Computed values

r2SCAN-L gives trigonal indium(I) selenide (space group No. 164) a unit-cell volume of 86.06 Å³ and a number of formula units Z of 1.

PET-MAD-S 1.6 (machine-learned potential) gives monoclinic Sn$_{3}$Si$_{5}$ (space group No. 8) a unit-cell volume of 403.2 Å³ and a number of atoms in the cell of 16.

r2SCAN+rVV10 gives tetragonal Cu$_{2}$Bi$_{2}$O$_{2}$SSe (space group No. 99) a unit-cell volume (8 atoms) of 131.6 Å³ and a volume per atom of 16.44 Å³.

DFT-LDA gives 2H-gallium phosphide a unit-cell volume (4 atoms) of 79.52 Å³ and a volume per atom of 19.88 Å³.

r2SCAN+rVV10 gives Ba6N2Te3 (space group R-3c) a unit-cell volume (hexagonal axes) of 2229 Å³, a number of formula units Z of 6 and a volume per atom of 33.78 Å³.

r2SCAN meta-GGA predicts that tetragonal Sc$_{4}$PdIn$_{3}$ (space group No. 123) has a unit-cell volume (8 atoms) of 170.2 Å³.

SevenNet-l3i5 (machine-learned potential) gives trigonal Fe$_{2}$CoIr$_{6}$ (space group No. 162) a unit-cell volume of 121.3 Å³ and a number of atoms in the cell of 9.

DFT (PBEsol) predicts that tetragonal potassium niobate has a unit-cell volume of 64.08 Å³ and a number of formula units Z of 1.

SevenNet-l3i5 (machine-learned potential) predicts that rhombohedral ScGaN$_{2}$ (space group No. 166) has a unit-cell volume (hexagonal axes) of 128.5 Å³, a number of formula units Z of 3 and a volume per atom of 10.71 Å³.

r2SCAN meta-GGA gives tetragonal V$_{4}$Zn (space group No. 139) a unit-cell volume of 138.1 Å³, a number of atoms in the cell of 10 and a volume per atom of 13.81 Å³.

DFT (PBEsol) gives orthorhombic MgCdZnS$_{3}$ (space group No. 44) a unit-cell volume of 265.0 Å³ and a number of atoms in the cell of 12.

DFT (PBEsol) gives Heusler TaCo$_{2}$Al a unit-cell volume (Z = 4) of 204.0 Å³.

r2SCAN meta-GGA predicts that cubic Zr$_{6}$Zn$_{23}$Si (space group No. 225) has a unit-cell volume of 1848 Å³ and a number of atoms in the cell of 120.

DFT (PBEsol) gives Fe2AlO4 spinel (space group Fd-3m) a unit-cell volume (Z = 8) of 563.3 Å³ and a volume per atom of 10.06 Å³.

DFT (PBEsol) predicts that CaMg2N2 (space group P-3m1) has a unit-cell volume (5 atoms) of 65.12 Å³ and a volume per atom of 13.02 Å³.

DFT (PBE) gives cubic La$_{2}$ScMg (space group No. 225) a unit-cell volume (Z = 4) of 495.2 Å³.

r2SCAN meta-GGA predicts that tetragonal MnCo$_{5}$Ge$_{2}$ (space group No. 139) has a unit-cell volume of 187.4 Å³, a number of atoms in the cell of 16 and a volume per atom of 11.71 Å³.

HSE06 hybrid DFT predicts that monoclinic Pb$_{6}$S$_{5}$ (space group No. 12) has a unit-cell volume of 610.9 Å³ and a number of atoms in the cell of 22.

r2SCAN meta-GGA gives hexagonal Hf$_{2}$FeN (space group No. 194) a unit-cell volume (8 atoms) of 116.0 Å³.

r2SCAN+rVV10 gives orthorhombic Pt$_{3}$InAs$_{5}$ (space group No. 19) a unit-cell volume of 676.8 Å³, a number of formula units Z of 4 and a volume per atom of 18.80 Å³.

MS0 predicts that tetragonal AgHg$_{2}$InTe$_{4}$ (space group No. 121) has a unit-cell volume (Z = 2) of 540.3 Å³.

r2SCAN meta-GGA gives tetragonal Co$_{6}$Zn$_{2}$CN (space group No. 123) a unit-cell volume of 103.0 Å³ and a number of atoms in the cell of 10.

rev-vdW-DF2 predicts that 1T-ferrous chloride (space group No. 164) has a unit-cell volume (3 atoms) of 60.75 Å³.

r2SCAN meta-GGA gives monoclinic Sc$_{2}$Ga$_{3}$N$_{5}$ (space group No. 10) a unit-cell volume of 229.6 Å³ and a number of formula units Z of 2.

r2SCAN meta-GGA predicts that Bi3InO6 (space group Ia-3) has a unit-cell volume (Z = 8) of 1302 Å³.

DFT (PBEsol) predicts that tetragonal Ti$_{5}$Ir (space group No. 123) has a unit-cell volume (6 atoms) of 95.17 Å³.

r2SCAN+rVV10 gives orthorhombic RuOBr$_{2}$ (space group No. 71) a unit-cell volume (Z = 2) of 165.2 Å³.

HSE06 hybrid DFT predicts that tausonite (strontium titanate) has a unit-cell volume (Z = 1) of 59.22 Å³ and a volume per atom of 11.84 Å³.

r2SCANh predicts that triclinic Sr$_{32}$Ge$_{8}$N$_{31}$H (space group No. 1) has a unit-cell volume (72 atoms) of 1308 Å³ and a volume per atom of 18.17 Å³.

EAM (force field) gives Ti (space group P6/mmm) a unit-cell volume of 54.32 Å³, a number of atoms in the cell of 3 and a volume per atom of 18.11 Å³.

r2SCAN+SOC predicts that trigonal BaLaZnIn$_{3}$ (space group No. 156) has a unit-cell volume (Z = 1) of 180.0 Å³.

DFT (PBEsol) gives Cs2PtSi2 (space group P-3m1) a unit-cell volume (5 atoms) of 214.8 Å³ and a volume per atom of 42.96 Å³.